Task: estimate the PET-MAD, harmonic, at constant volume, on a structure that the potential relaxed and DFT didn't result for Be2CON2 [P63cm].
Answer: harmonic phonon heat capacity at 298 K calculated with a machine-learned potential 66.0 J/(mol K)

Q: What does PBEsol+DMFT give for Co4AlB [I422]?
A: The electronic specific heat coefficient is 78.30 mJ/(mol K²).

Q: What does r2SCAN give for Nb6MoFe [I4/mmm]?
A: The ΔE_hull is 47 meV atom⁻¹, the E_coh per atom is 6.11 eV per atom, the electronic DOS g(EF) is 0.75 per eV per atom, the bare Sommerfeld coefficient is 14.16 mJ/(mol K²) and the calculated density is 8.73 g/cm³.

Task: estimate the r2SCAN result for Cu2AgSn [Fm-3m].
Answer: ΔE_hull 100 meV atom⁻¹, E_coh per atom 3.38 eV per atom, electronic DOS g(EF) 0.21 per eV per atom, bare Sommerfeld coefficient 2.00 mJ/(mol K²), calculated density 9.39 g/cm³ and formation enthalpy with spin-orbit coupling 0.102 eV per atom

Task: estimate the r2SCAN+rVV10 result for Y4CuAt5 [C2/m].
Answer: ΔE_hull 0.0 meV atom⁻¹, electronic DOS g(EF) 0.32 per eV per atom, bare Sommerfeld coefficient 7.6 mJ/(mol K²), calculated density 6.95 g/cm³ and formation enthalpy with spin-orbit coupling -0.865 eV per atom

Q: What does r2SCAN give for Cs2KAlCl6 [Fm-3m]?
A: The lowest q = 0 optical phonon frequency ν_opt (minus sign if imaginary) is 34.07 cm^-1, the average linear thermal expansion coefficient at 300 K is 31.64 ppm/°C, the macroscopic Grüneisen parameter at 300 K is 1.609, the heat capacity Cp at 300 K is 246.7 J/(mol K) and the entropy (298.15 K) is 414.9 J/(mol K).

Task: estimate the r2SCAN result for PrZn2 [Imma].
Answer: isochoric heat capacity CV at T = 50 K 35.4 J/(mol K), isochoric heat capacity CV at T = 100 K 59.7 J/(mol K), isochoric heat capacity CV at T = 200 K 70.5 J/(mol K), isochoric heat capacity CV at T = 298 K 72.9 J/(mol K), isochoric heat capacity CV at T = 600 K 74.4 J/(mol K) and isochoric heat capacity CV at T = 1000 K 74.7 J/(mol K)

Task: estimate the PBEsol+DMFT result for Fe2AlB2 [Cmmm].
Answer: electronic specific heat coefficient 26.745 mJ/(mol K²)

Q: What does r2SCAN+rVV10 give for K2TlAgCl5 [P4/mmm]?
A: The ΔE_hull is 70 meV atom⁻¹, the E_coh per atom is 3.02 eV per atom, the electronic DOS g(EF) is 0.22 per eV per atom, the bare Sommerfeld coefficient is 4.77 mJ/(mol K²), the calculated density is 3.59 g/cm³ and the formation enthalpy with spin-orbit coupling is -1.454 eV per atom.

Q: What does r2SCAN give for K2Nb3O5Cl7 [C2/c]?
A: The isochoric heat capacity CV at T = 50 K is 129 J/(mol K), the isochoric heat capacity CV at T = 100 K is 231 J/(mol K), the isochoric heat capacity CV at T = 200 K is 328 J/(mol K), the isochoric heat capacity CV at T = 298 K is 367 J/(mol K), the isochoric heat capacity CV at T = 600 K is 406 J/(mol K) and the isochoric heat capacity CV at T = 1000 K is 416 J/(mol K).

Task: estimate the r2SCAN result for TaPdPtCu [I-4m2].
Answer: ΔE_hull 16 meV atom⁻¹, E_coh per atom 5.89 eV per atom, electronic DOS g(EF) 0.37 per eV per atom, bare Sommerfeld coefficient 3.48 mJ/(mol K²), calculated density 15.48 g/cm³ and formation enthalpy with spin-orbit coupling -0.481 eV per atom

Task: estimate the r2SCAN result for Y6MnSn2S14 [P3].
Answer: vibrational entropy S_vib at T = 50 K 69 J/(mol K), vibrational entropy S_vib at T = 100 K 225 J/(mol K), vibrational entropy S_vib at T = 200 K 506 J/(mol K), vibrational entropy S_vib at T = 298 K 706 J/(mol K), vibrational entropy S_vib at T = 600 K 1090 J/(mol K) and vibrational entropy S_vib at T = 1000 K 1378 J/(mol K)

Q: What does r2SCAN give for ZrRhSi3 [Cmmm]?
A: The ΔE_hull is 45 meV atom⁻¹, the E_coh per atom is 5.72 eV per atom, the electronic DOS g(EF) is 0.29 per eV per atom, the bare Sommerfeld coefficient is 3.45 mJ/(mol K²) and the calculated density is 5.68 g/cm³.

Q: What does r2SCAN give for NbCo4Ru [F-43m]?
A: The ΔE_hull is 13 meV atom⁻¹, the E_coh per atom is 5.36 eV per atom, the electronic DOS g(EF) is 0.71 per eV per atom, the bare Sommerfeld coefficient is 10.08 mJ/(mol K²) and the calculated density is 9.65 g/cm³.

Q: What does r2SCAN give for Zr2RuGa3 [P63/mmc]?
A: The ΔE_hull is 26 meV atom⁻¹, the E_coh per atom is 5.02 eV per atom, the electronic DOS g(EF) is 0.53 per eV per atom, the bare Sommerfeld coefficient is 7.50 mJ/(mol K²) and the calculated density is 8.17 g/cm³.

Q: What does r2SCAN give for MgBeS2 [Cm]?
A: The vibrational entropy S_vib at T = 50 K is 4.0 J/(mol K), the vibrational entropy S_vib at T = 100 K is 17.6 J/(mol K), the vibrational entropy S_vib at T = 200 K is 51.6 J/(mol K), the vibrational entropy S_vib at T = 298 K is 81.2 J/(mol K), the vibrational entropy S_vib at T = 600 K is 143.6 J/(mol K) and the vibrational entropy S_vib at T = 1000 K is 192.8 J/(mol K).

Q: What does PBEsol+DMFT give for Sc2IrNi3 [R-3m]?
A: The electronic specific heat coefficient is 18.396 mJ/(mol K²).

Q: What does r2SCAN give for MoRh2Pt2 [C2/m]?
A: The ΔE_hull is 51 meV atom⁻¹, the E_coh per atom is 5.80 eV per atom, the electronic DOS g(EF) is 1.08 per eV per atom, the bare Sommerfeld coefficient is 12.80 mJ/(mol K²), the calculated density is 15.73 g/cm³ and the formation enthalpy with spin-orbit coupling is -0.222 eV per atom.

Task: estimate the r2SCAN+rVV10 result for TaOBr2Cl [C2/m].
Answer: vibrational entropy S_vib at T = 50 K 30.0 J/(mol K), vibrational entropy S_vib at T = 100 K 71.5 J/(mol K), vibrational entropy S_vib at T = 200 K 133.5 J/(mol K), vibrational entropy S_vib at T = 298 K 176.5 J/(mol K), vibrational entropy S_vib at T = 600 K 258.5 J/(mol K) and vibrational entropy S_vib at T = 1000 K 321.0 J/(mol K)

Q: What does r2SCAN+rVV10 give for La4CoN [C2/m]?
A: The ΔE_hull is 93 meV atom⁻¹, the E_coh per atom is 4.92 eV per atom, the electronic DOS g(EF) is 0.73 per eV per atom, the bare Sommerfeld coefficient is 10.32 mJ/(mol K²) and the calculated density is 6.20 g/cm³.

Task: estimate the r2SCAN result for BaTi2F10 [C2/c].
Answer: vibrational entropy S_vib at T = 50 K 31 J/(mol K), vibrational entropy S_vib at T = 100 K 95 J/(mol K), vibrational entropy S_vib at T = 200 K 216 J/(mol K), vibrational entropy S_vib at T = 298 K 313 J/(mol K), vibrational entropy S_vib at T = 600 K 515 J/(mol K) and vibrational entropy S_vib at T = 1000 K 675 J/(mol K)

Task: estimate the PBEsol+DMFT result for TaAlCo3Ni [R3m].
Answer: electronic specific heat coefficient 27.720 mJ/(mol K²)

Task: estimate the r2SCAN result for trihafnium tetranitride (Hf3N4) [C2/m].
Answer: vibrational entropy S_vib at T = 50 K 11.2 J/(mol K), vibrational entropy S_vib at T = 100 K 39.2 J/(mol K), vibrational entropy S_vib at T = 200 K 93.8 J/(mol K), vibrational entropy S_vib at T = 298 K 141.4 J/(mol K), vibrational entropy S_vib at T = 600 K 245.0 J/(mol K) and vibrational entropy S_vib at T = 1000 K 329.7 J/(mol K)

Q: What does r2SCAN give for FeRuIr4 [Pmmm]?
A: The ΔE_hull is 58 meV atom⁻¹, the E_coh per atom is 6.61 eV per atom, the electronic DOS g(EF) is 0.89 per eV per atom, the bare Sommerfeld coefficient is 12.54 mJ/(mol K²), the calculated density is 18.59 g/cm³ and the formation enthalpy with spin-orbit coupling is -0.046 eV per atom.